Computed values

At the r2SCAN level, triclinic Be2(BO3)(OH)·H2O (P1, No. 1) (remark: signs depend on the cell's orientation) shows a second-order non-linear optical coefficient d12 of -0.68 pm/V, a second-order non-linear optical coefficient d11 of 0.64 pm/V, a second-order non-linear optical coefficient d22 of -0.63 pm/V, a second-order non-linear optical coefficient d16 of -0.36 pm/V, a second-order non-linear optical coefficient d31 of -0.32 pm/V and a second-order non-linear optical coefficient d32 of 0.08 pm/V.
At the r2SCAN level, monoclinic Ca1 O4 Sr1 (C2, No. 5) (remark: signs depend on the cell's orientation) shows a second-order non-linear optical coefficient d23 of -1.50 pm/V, a second-order non-linear optical coefficient d14 of 1.12 pm/V, a second-order non-linear optical coefficient d22 of -0.81 pm/V and a second-order non-linear optical coefficient d16 of -0.63 pm/V.